Computed values

Cs₂SrF₄ [I4/mmm] by r2SCAN+rVV10 => heat of formation -3.5 eV atom⁻¹